{"compound": "Ag2HgSiTe4", "space_group": "I-4, no. 82", "system": "temperature: 300, bands: hse06, carriers: electrons, doping: 19", "method": "strained cells' levels (r2SCAN, without spin-orbit coupling)", "electrons' deformation potential [eV]": 5.7}
{"compound": "InSiTe3", "space_group": "P-31m, no. 162", "method": "strained cells' levels (r2SCAN, without spin-orbit coupling)", "electrons' deformation potential [eV]": 1.4}
{"compound": "stannite Cu2ZnGeS4", "space_group": "I-42m", "method": "strained cells' levels (r2SCAN, without spin-orbit coupling)", "electrons' deformation potential [eV]": 6.4}